crystal  symmetry  theory  result
Nb₂Co₃Ge  P6₃/mmc, No. 194  PBEsol  unit cell volume (12 atoms) 153.1 Å³
zinc zirconate (ZnZrO₃)  I4/mcm, No. 140  HSE06  unit cell volume 247.6 Å³; number of atoms in the cell 20; volume per atom 12.38 Å³
Co₂PdFe₉  P4/mmm, No. 123  EAM (force field)  volume of the conventional unit cell (Z = 1) 141.5 Å³
Pr2CuNi3B4  C222  PET-OMat-S (machine-learned potential)  unit-cell volume (Z = 2) 265.0 Å³
LiLuPtSn  F-43m  r²SCAN+rVV10  cell volume 285.4 Å³; number of atoms in the cell 16
Zr2RuAl3  P63/mmc  r2SCAN  unit cell volume (12 atoms) 205.2 Å³; volume per atom 17.10 Å³
WRe2C  P3m1  r2SCAN  unit cell volume (4 atoms) 50.64 Å³
Cr₃Sn  Pm3̄n, No. 223  r²SCAN+rVV10  cell volume V (8 atoms) 106.7 Å³
HfNi₄Ag  F4̄3m, No. 216  PET-OMat-S (machine-learned potential)  cell volume V (24 atoms) 315.0 Å³; volume per atom 13.13 Å³
SmMn₂AlAs  I4mm, No. 107  PBEsol  cell volume (Z = 2) 169.4 Å³; volume per atom 16.94 Å³
LiW₂BO₈  Pc, No. 7  r2SCAN  unit cell volume 286.3 Å³; number of atoms in the cell 24
Mn₃SnSe₅  C222₁, No. 20  r²SCAN+rVV10  unit cell volume (Z = 4) 790.2 Å³; volume per atom 21.95 Å³
cubic caesium tin bromide  -  PBEsol  conventional cell volume (5 atoms) 193.3 Å³
MgZn3Se3Te  P3m1  r2SCAN  volume of the conventional unit cell 200.7 Å³; number of formula units Z 1
Ba₄Pt₂AuZn  P6̄m2, No. 187  r²SCAN+rVV10  conventional cell volume 307.1 Å³; number of atoms in the cell 8; volume per atom 38.38 Å³
La3AuN3  P4/mmm  r2SCAN  unit-cell volume (7 atoms) 129.2 Å³